Calculated properties

When AgAuMnO₄ (Imma) is calculated with r2SCAN+U, the m_e* is 3.70 m_0.